DFT results

We ran r2SCAN on MnIn4SnS8 [R3m] (remark: without LO-TO splitting) and found that its highest zone-center phonon frequency is 326 cm-1.

We ran r2SCAN on BaPt4In [F-43m] (remark: without LO-TO splitting) and found that its highest zone-center phonon frequency is 193 cm-1.

We ran r2SCAN on NbCoGe [Pnma, orthorhombic] (remark: without LO-TO splitting) and found that its highest zone-center phonon frequency is 318 cm-1.

When MoFe2AlN [P4/mmm, tetragonal] is calculated with PBEsol (remark: without LO-TO splitting), the highest zone-center phonon frequency is 607 cm-1.